Calculated properties

- Ca2Mg(PO4)2·2H2O [P-1]: r2SCAN Ca root mean square displacement (1D RMSD) at 298 K 0.089 angstrom, Mg root mean square displacement (1D RMSD) at 298 K 0.080 angstrom, H root mean square displacement (1D RMSD) at 298 K 0.141 angstrom, P root mean square displacement (1D RMSD) at 298 K 0.068 angstrom, O root mean square displacement (1D RMSD) at 298 K 0.089 angstrom
- ZrPt2S2Te4 [P3m1], +2.25% biaxial strain in the (0001) plane, other dimensions held: rVV10 lowest optical phonon frequency at Γ (imaginary shown as negative) 20.57 1/cm
- orthorhombic Mo6W5Nb [Immm, #71]: r2SCAN bare Drude plasma energy 6.49 eV, unscreened plasma energy (minimum over polarisation directions) 6.29 eV, lowest plasmon frequency 15.41 eV, plasmonic figure of merit −ε′/ε″ at 633 nm 0.05, solar absorptance α_s (opaque) 36 %, visible light transmission (VLT) through a 10 nm film 18 %
- triclinic ordered Mg0.5Hg0.5Ge0.5Si0.5As0.5P1.5 [P1, #1]: r2SCAN modulus of rigidity 37 GPa, Young's modulus E 96 GPa
- tetragonal SnZn2S4 [I-42m, #121], free holes: r2SCAN + SOC Seebeck coefficient α for a doping density of 1e+18/cm³ at 300 K 606 uV/K, Seebeck coefficient α for a doping density of 1e+19/cm³ at 300 K 410 uV/K, Seebeck coefficient α for a doping density of 1e+20/cm³ at 300 K 231 uV/K, Seebeck coefficient α for a doping density of 1e+21/cm³ at 300 K 91 uV/K
- tetragonal ordered CaGe0.5Si0.5N2 [I-4, #82], vacancy on the nitrogen sublattice (V_N): HSE06 triple donor level (2+/3+) above E_v 0.86 eV, triple donor level (2+/3+) below E_c 4.15 eV, double donor level (+/2+) above E_v 0.98 eV, double donor level (+/2+) below E_c 4.03 eV, donor level (0/+) above E_v 3.17 eV, donor level (0/+) below E_c 1.83 eV
- tetragonal MoAl2O6 [P4_2/mnm, #136], substitutional nitrogen impurity at the oxygen site (N_O), site 8j at 0.3 0.3 0.33, in the growth that favours it most: r2SCAN with HSE06 band edges ΔH_f (E_F = E_VBM + E_g/2) 3.63 eV
- monoclinic V4CrFeO12 [C2, #5], at 300 K: r2SCAN+U lattice thermal conductivity (κ_l) along [100] 3.2 W m-1 K-1, b-axis lattice thermal conductivity 3.6 W m-1 K-1, lattice thermal conductivity κ_l in the c direction 5.0 W m-1 K-1
- Cs2PdS2 [Immm]: WC (remark: doubtful) m_e* 1.11 m_0
- HgBiSb [P21/m]: r2SCAN+rVV10 optical reflectivity R at 450 nm 58 %, optical reflectivity R at 550 nm 57 %, optical reflectivity R at 633 nm 51 %, optical reflectivity R at 650 nm 50 %
- tetragonal ordered GaSb0.75As0.25 [I-42m, #121], substitutional manganese impurity at the gallium site (Mn_Ga): r2SCAN+rVV10 with HSE06 band edges acceptor level (−/0) above E_v 0.20 eV, acceptor level (−/0) below E_c 0.67 eV
- orthorhombic ZrYSi2 [Amm2, #38]: r2SCAN density of states at the Fermi energy 0.38 per eV per atom
- orthorhombic SnCdCu2Se2S2 [Fmm2, #42], substitutional magnesium impurity at the copper site (Mg_Cu), in the growth that favours it most: r2SCAN with HSE06 band edges ΔH_f (E_F = E_VBM + E_g/2) 0.40 eV
- Cd2ScGe [P4/mmm], on the lattice of Mg2ScGe: MS0 (remark: doubtful) mean magnitude of the group velocity on the Fermi surface 7.760 10⁵ m/s
- triclinic C6H13Cl2NO2PtS [P-1, #2]: r2SCAN+rVV10 per-atom electron population of the occupied Cl(3p) states 5.5, barycentre of the filled part of the Cl 3p band referenced to the valence band edge E_v -1.52 eV
- trigonal Ti2Ta3CN4 [P3m1, #156]: r2SCAN V/N 10.6 Å³ per atom
- tetragonal MnTl2Cl2Br4 [I4/mmm, #139], neutral chlorine-on-manganese antisite (Cl_Mn), 36-atom cell: PBEsol+SOC total spin moment per cell 9.997 μ_B, largest atomic spin magnetic moment 2.995 μ_B, maximum on-site orbital magnetic moment (absolute value) 0.062 μ_B
- cubic ordered Hg0.25Cd0.75Te [P-43m, #215], tellurium interstitial (Te_i): r2SCAN+rVV10 with HSE06 band edges zero-phonon line (ZPL) for electron capture at q = +1 0.83 eV, reorganization energy for electron capture by the q = +1 defect 0.24 eV, peak photon energy emitted if electron capture by the +1 charge state is radiative 0.59 eV, PL band width W(300 K) for electron capture by the +1 state 0.26 eV
- zircon-type VScO4, substitutional nitrogen impurity at the oxygen site (N_O): r2SCAN with HSE06 band edges (remark: further charges may be stable) PL band width W(300 K) for electron capture by the 0 state 0.62 eV
- Rh(111) on LaInO3(100) (orthorhombic perovskite structure): r2SCAN+rVV10 interfacial separation 1.64 angstrom
- triclinic TiKHF6 [P1, #1]: r2SCAN average volume of potassium atoms by Bader partitioning 19.5 Å³, average volume of titanium atoms by Bader partitioning 6.7 Å³, average volume of hydrogen atoms by Bader partitioning 0.9 Å³, average volume of fluorine atoms by Bader partitioning 16.0 Å³
- L12 PtFe3: TM near-Fermi-level density of states (DOS, window half-width ≈ 0.2 eV) 1.072 states/eV per atom, mean magnitude of the group velocity on the Fermi surface 3.133 10⁵ m/s, spin polarisation near the Fermi level -62.81 %, largest atomic spin magnetic moment 2.737 μ_B; vs experiment: ordered moment 2.7 μB (Cu3Au type, for Fe, 4.2 K, atomically ordered)
- LaRuSi [P4/nmm]: r2SCAN phonon energy at 50% accumulation of the 77 K electrical resistivity 11 meV
- BiNbF10 [P-1]: r2SCAN+rVV10 C11 49.9 GPa, C12 13.0 GPa, C13 4.4 GPa, C22 36.1 GPa, C23 4.8 GPa, C33 25.7 GPa